DFT results

Q: What does SCAN+rVV10 give for L12 TmIn3 (remark: other calculations of this phase find no net moment)?
A: The total magnetic moment is 1.45 μB per formula unit.

Q: What does MS2 give for La5Si3 (space group I4/mcm)?
A: The total magnetic moment per formula unit is 0.00 μB.

Task: estimate the rev-vdW-DF2 result for Cs2HfF6 (space group P-3m1).
Answer: net moment 0.00 μB/formula unit

Q: What does DFT-r2SCAN give for Ca3Pd7B2 (space group R-3m)?
A: The magnetic moment per formula unit is 0.00 μB.

Task: estimate the DFT-PBEsol result for SrCa2PN (space group Cc).
Answer: total spin moment 0.00 μB/formula unit

Q: What does r2SCAN+U give for RaCo2(PO4)2 (space group R-3)?
A: The net moment per formula unit is 6.00 μB.

Task: estimate the r2SCAN+rVV10 result for CsLi2Bi (space group P63/mmc).
Answer: net magnetic moment per formula unit 0.00 μB

Task: estimate the DFT-r2SCAN result for Ba2Cu2Cd2S5 (space group C2/m).
Answer: total magnetic moment 0.00 μB/formula unit